DFT results

## high-pressure clinoenstatite (MgSiO3) (No. 15), Ce atom occupying a Mg lattice site, Wyckoff position 4e (0, 0.73, 0.25), at the chemical potential limit most favorable to the defect
r2SCAN with HSE06 band edges results
formation energy with Fermi level at valence band top (charge +2): -4.58 eV
formation energy with Fermi level at valence band top (charge +1): -2.50 eV
formation energy with Fermi level at valence band top (charge 0): 3.93 eV
formation energy with Fermi level at valence band top (charge -1): 9.48 eV
formation energy with Fermi level at valence band top (charge -3): 22.13 eV

## NdBi2O4I (No. 123), Bi on the Nd site, growth conditions most conducive to defect formation
r2SCAN with HSE06 band edges results
remark: further charges may be stable
formation energy with Fermi level at valence band top (charge +2): -0.35 eV
formation energy with Fermi level at valence band top (charge +1): -0.13 eV
formation energy with Fermi level at valence band top (charge 0): 0.11 eV

## YScO3 (P63cm), Zr on Y's site, site 2a at 0 0 0, in the growth that favours it most
r2SCAN with HSE06 band edges results
remark: further charges may be stable
formation energy with Fermi level at valence band top (charge +1): -4.06 eV

## InGa3N4 (No. 8), Mg atom occupying a Ga lattice site, Wyckoff position 2a at (0.75, 0, 0.09), chemical potentials set by the host's decomposition phases
r2SCAN with HSE06 band edges results
formation energy with Fermi level at valence band top (charge 0): 1.61 eV
formation energy with Fermi level at valence band top (charge -1): 1.68 eV

## Rb2Zn2AsP (No. 187), As on the P site, growth conditions most conducive to defect formation
r2SCAN+rVV10 with HSE06 band edges results
formation energy with Fermi level at valence band top (charge 0): 0.01 eV

## alpha-TiNI (No. 59), O atom occupying an I lattice site, equilibrated with the crystal's decomposition phases
r2SCAN+rVV10 with HSE06 band edges results
formation energy with Fermi level at valence band top (charge 0): 1.50 eV
formation energy with Fermi level at valence band top (charge -1): 1.51 eV

## B-Ta2O5, Pd in an interstitial position, growth conditions most conducive to defect formation
r2SCAN with HSE06 band edges results
remark: further charges may be stable
formation energy with Fermi level at valence band top (charge +4): -6.68 eV
formation energy with Fermi level at valence band top (charge +3): -4.80 eV
formation energy with Fermi level at valence band top (charge +2): -2.65 eV
formation energy with Fermi level at valence band top (charge +1): 0.01 eV
formation energy with Fermi level at valence band top (charge 0): 2.85 eV

## ZnBeGe2N4 (No. 82), Li atom occupying a Be lattice site, equilibrated with the crystal's decomposition phases
r2SCAN with HSE06 band edges results
remark: further charges may be stable
formation energy with Fermi level at valence band top (charge 0): 2.30 eV
formation energy with Fermi level at valence band top (charge -1): 2.95 eV

## HgCdO2 (C2/m), interstitial Hg, in equilibrium with the phases into which the crystal would decompose
r2SCAN with HSE06 band edges results
remark: further charges may be stable; The perfect crystal gains by a distortion that a defect or a carrier set off in another calculation, so it is probably unstable at 0 K, and these numbers are for the undistorted form
formation energy with Fermi level at valence band top (charge +1): 1.75 eV
formation energy with Fermi level at valence band top (charge 0): 2.99 eV

## Mg2BrCl3 (R-3m), Br on Cl's site, in the growth that favours it most
r2SCAN+rVV10 with HSE06 band edges results
formation energy with Fermi level at valence band top (charge +1): -0.79 eV
formation energy with Fermi level at valence band top (charge 0): 0.00 eV

## PtS (No. 84), Br atom occupying a S lattice site, growth conditions most conducive to defect formation
r2SCAN with HSE06 band edges results
formation energy with Fermi level at valence band top (charge +1): 1.10 eV
formation energy with Fermi level at valence band top (charge 0): 2.31 eV

## NiAs-type MgTe (P63/mmc), O on Te's site, in the growth that favours it most
r2SCAN+rVV10 with HSE06 band edges results
formation energy with Fermi level at valence band top (charge +1): 2.03 eV
formation energy with Fermi level at valence band top (charge 0): 2.17 eV
formation energy with Fermi level at valence band top (charge -1): 4.16 eV
formation energy with Fermi level at valence band top (charge -2): 6.17 eV

## La3AgSiSe7 (P63), P on Si's site, in the growth that favours it most
r2SCAN with HSE06 band edges results
formation energy with Fermi level at valence band top (charge +1): -0.91 eV

## Sm(SeO3)Cl (Pnma), N on O's site, site 8d at 0.14 0.58 0.07, in equilibrium with the phases into which the crystal would decompose
r2SCAN with HSE06 band edges results
formation energy with Fermi level at valence band top (charge 0): 4.33 eV
formation energy with Fermi level at valence band top (charge -1): 6.63 eV

## Ag3BO3 (No. 167), Cd atom occupying an Ag lattice site, equilibrated with the crystal's decomposition phases
r2SCAN with HSE06 band edges results
formation energy with Fermi level at valence band top (charge +1): 0.23 eV
formation energy with Fermi level at valence band top (charge -1): 4.47 eV

## hexagonal La2O3, Au atom occupying a La lattice site, growth conditions most conducive to defect formation
r2SCAN with HSE06 band edges results
remark: further charges may be stable
formation energy with Fermi level at valence band top (charge 0): 1.82 eV
formation energy with Fermi level at valence band top (charge -1): 4.55 eV
formation energy with Fermi level at valence band top (charge -2): 6.35 eV
formation energy with Fermi level at valence band top (charge -3): 11.12 eV